DFT results

| crystal | symmetry | theory | surface energy per unit area [J m-2] |
|---|---|---|---|
| (103) orthorhombic Sc<sub>3</sub>SbTe<sub>2</sub> surface | Immm, orthorhombic | r²SCAN+rVV10 | 0.59 |